Simulation summary

* Si5C3 (I-42m, tetragonal), uniaxial [001] strain of +1.5%: DFT-HSE06 calculated smallest direct gap 0.975 eV
* HfWMn2 (P4/mmm): DFT-r2SCAN states at Fermi level with spin-orbit coupling 0.20 per eV per atom, cohesive energy with spin-orbit coupling 4.97 eV/atom
* ordered Hg0.2Cd0.8O (C2/m, monoclinic), electrons: r²SCAN + spin-orbit coupling (remark: The undoped crystal's own electrons and holes change the coefficient by 10 μV/K or more up to 10²⁰ per cm³ at 300 K, up to 10²⁰ at 600 K and up to 10²⁰ at 900 K, and the second set's often at heavier doping and lower temperature too. Those values, of which some even have their sign reversed, hang on the overlap, and on giving electrons and holes the same relaxation time. r2SCAN can close a real gap) Seebeck coefficient at 300 K (doping 1e+18 per cm³) 37 μV/K, Seebeck coefficient at 300 K (doping 1e+19 per cm³) 34 μV/K, Seebeck coefficient at 300 K (doping 1e+20 per cm³) -1 μV/K
* IrGa/O-terminated diamond(100): DFT-r2SCAN interface energy -1.92 J/m²
* XeF2N2O4 (P-1, triclinic), (101) slab: r²SCAN+rVV10 surface energy 0.13 J/m²
* La5Si3O13 (P63/m, hexagonal), (10-11) slab, terminated by a half layer of O, with La, O, a half layer of O and LaSiO beneath, from the bulk band edges: DFT-HSE06 surface electron affinity 2.03 eV
* VNb6In2Cl18 (R-3, rhombohedral): DFT-HSE06 calculated least direct gap 1.23 eV
* ZnWNb2 (P4/mmm, tetragonal): DFT-PBEsol (remark: without LO-TO splitting) highest zone-center phonon 230 cm⁻¹
* ZnNa2P2O7 (P42/mnm, tetragonal): DFT-HSE06 calculated least direct gap 6.11 eV, calculated band gap with spin-orbit coupling 6.10 eV
* CuScF6 (R-3m, rhombohedral): SevenNet-0 (machine-learned potential) (remark: without LO-TO splitting) highest zone-center phonon 552 cm⁻¹
* Ti6Ge5 (Ibam): DFT-r2SCAN (remark: without LO-TO splitting) highest zone-center phonon 379 cm⁻¹
* CoBaTeO6 (C2, monoclinic), at a temperature of 600 K: r²SCAN+U cubic forces at classical thermal displacements percent of harmonic 21, four phonon percent of heat carrying phonons scattering 10, tunnelling percent of conductivity 11